Calculated properties

Task: estimate the r2SCAN+U result for Li₂Mn₂O₃ (space group R-3m).
Answer: unit-cell volume (hexagonal axes, 21 atoms) 203.1 Å³ and volume per atom 9.670 Å³

Task: estimate the r2SCAN+rVV10 result for C6H13Cl2NO5 (space group P21).
Answer: unit-cell volume (54 atoms) 493.0 Å³

Task: estimate the DFT-PBEsol result for HfSe₂ (space group P4₂/nmc).
Answer: unit-cell volume 137.8 Å³ and number of atoms in the cell 6

Q: What does HISS give for Al3B3P4As2 (space group P3m1)?
A: The unit-cell volume (Z = 1) is 197.1 Å³ and the volume per atom is 16.43 Å³.

Task: estimate the DFT-PBEsol result for Ba₂SrReO₆ (space group C2/m).
Answer: unit-cell volume (Z = 2) 307.0 Å³

Q: What does DFT-PBEsol give for B₂NP (space group R3m)?
A: The unit-cell volume (hexagonal axes) is 104.6 Å³, the number of formula units Z is 3 and the volume per atom is 8.718 Å³.

Q: What does DFT-r2SCAN give for Zr21S8 (space group I4/m)?
A: The unit-cell volume is 1148 Å³ and the number of atoms in the cell is 58.

Task: estimate the DFT-r2SCAN result for α-MnTe (space group P63/mmc).
Answer: unit-cell volume (Z = 2) 97.88 Å³

Task: estimate the rVV10 result for Cr₂GaC (space group P6₃/mmc).
Answer: unit-cell volume (8 atoms) 91.20 Å³

Q: What does DFT-PBEsol give for SbAl₅PAs₅ (space group Cm)?
A: The unit-cell volume (Z = 2) is 562.0 Å³ and the volume per atom is 23.42 Å³.

Task: estimate the HSEsol result for Hg₂SO₃F₄ (space group P2₁/c).
Answer: unit-cell volume 579.6 Å³ and number of atoms in the cell 40

Task: estimate the HSE06+D3 result for C₂H₆N₄Se₂ (space group P2₁/c).
Answer: unit-cell volume 321.7 Å³ and number of atoms in the cell 28

Q: What does DFT-r2SCAN give for ZnSeO3 (space group Pnma)?
A: The unit-cell volume (20 atoms) is 229.2 Å³.

Task: estimate the DFT-r2SCAN result for WGa₉ (space group C2/m).
Answer: unit-cell volume (160 atoms) 3152 Å³

Task: estimate the DFT-r2SCAN result for YAlGe (space group Cmcm).
Answer: unit-cell volume 243.2 Å³ and number of formula units Z 4

Task: estimate the AM05 result for Pd (space group I4/mmm).
Answer: unit-cell volume (2 atoms) 29.34 Å³